First-principles data

We ran r²SCAN+U on maricite NaNiO4P and found that its computed min. direct gap is 3.78 eV.

We ran DFT (r2SCAN) on O8ScSe2V in P21/c, #14 and found that its average electron effective mass is 19.00 m₀.

When Sc2SnSe4 in Fd-3m is calculated with hybrid DFT (HSE06), the computed VBM–CBM gap is 1.17 eV.

We ran DFT (r2SCAN) on NiSnZr2 in P21/m, #11 and found that its mean imaginary part of the interband dielectric function from 800 to 2500 nm is 31.